We ran r²SCAN+DMFT at 600 K with a fixed double counting on Y2MnNiSi2 (yttrium manganese nickel silicide) (P21/m, No. 11) (double counting: fixed, kelvin: 600) and found that its smaller of the magnetic-ion shares of the valence and conduction band edge states in DMFT, taken as 0 when no gap exists or a wide band sets it is 0.00 %. We ran r2SCAN on Er3Pt2Ga9 intermetallic (Immm, No. 71) and found that its L* is 80, its CIE 1976 a* coordinate is 0.00, its colour coordinate b* is 0.00 and its CIELAB chroma is 1. When Ba2Au3Ga intermetallic (Pmm2, No. 25) is calculated with r2SCAN, the bulk modulus B0 is 49 GPa. We ran r2SCAN on ZnBi2 intermetallic (P-3m1, No. 164) (shear strain of +5.4% between the [1-100] and [0001] directions) (remark: doubtful: the cells may differ in a second way, such as a distortion that only some of them made, so their differences needn't come from the stated change) and found that its DOS near EF (about ±0.2 eV) is 0.357 states/eV per atom.